Q: What does r2SCAN give for RbNa2GaO3 (space group No. 63)?
A: The energy above the convex hull is 0.0 meV atom⁻¹, the E_coh per atom is 3.83 eV/atom and the density ρ is 3.96 g/cm3.

Q: What does r2SCAN give for α-Sn2P2O7 (space group P21/c)?
A: The energy above the convex hull is 16 meV atom⁻¹, the E_coh per atom is 5.06 eV/atom, the density ρ is 4.02 g/cm3 and the heat of formation with spin-orbit effects included is -2.039 eV/atom.
Measurements on Sn2P2O7 (phase not stated) find a density of 4.009 g/cm³ (amorphous powder).

Q: What does r2SCAN give for Ca5Ga2P6 (space group Pbam)?
A: The energy above the convex hull is 0.0 meV atom⁻¹, the E_coh per atom is 3.93 eV/atom and the density ρ is 3.06 g/cm3.

Task: estimate the r²SCAN+U result for SrMnSeO6 (space group No. 149).
Answer: energy above the convex hull 81 meV atom⁻¹ and density ρ 4.67 g/cm3

Task: estimate the r2SCAN result for CeGdO2Te (space group No. 107).
Answer: energy above the convex hull 7 meV atom⁻¹, E_coh per atom 6.38 eV/atom, density ρ 7.34 g/cm3 and heat of formation with spin-orbit effects included -3.190 eV/atom

Q: What does r2SCAN give for LiBa2CuH6 (space group No. 225)?
A: The energy above the convex hull is 38 meV atom⁻¹, the E_coh per atom is 2.85 eV/atom and the density ρ is 4.68 g/cm3.

Task: estimate the r2SCAN result for AgGa(SeO4)2 (space group No. 12).
Answer: energy above the convex hull 0.0 meV atom⁻¹, E_coh per atom 3.69 eV/atom and density ρ 4.82 g/cm3

Q: What does r2SCAN give for ErTmO2(CN2) (space group No. 156) (remark: 4f levels left out)?
A: The energy above the convex hull is 0.0 meV atom⁻¹ and the density ρ is 7.29 g/cm3.

Q: What does r2SCAN give for TlH2PO3 (space group No. 33)?
A: The energy above the convex hull is 9 meV atom⁻¹, the E_coh per atom is 4.09 eV/atom, the density ρ is 4.69 g/cm3 and the heat of formation with spin-orbit effects included is -1.400 eV/atom.

Task: estimate the r2SCAN result for Cs2ZrTe3O12 (space group No. 166).
Answer: energy above the convex hull 0.0 meV atom⁻¹, E_coh per atom 4.45 eV/atom, density ρ 5.56 g/cm3 and heat of formation with spin-orbit effects included -1.772 eV/atom

Q: What does r²SCAN+rVV10 give for BaCl4 (space group No. 2)?
A: The energy above the convex hull is 40 meV atom⁻¹, the E_coh per atom is 3.36 eV/atom and the density ρ is 3.32 g/cm3.

Task: estimate the r2SCAN result for CuGaAl4Se8 (space group No. 111).
Answer: energy above the convex hull 9 meV atom⁻¹, E_coh per atom 3.83 eV/atom and density ρ 4.34 g/cm3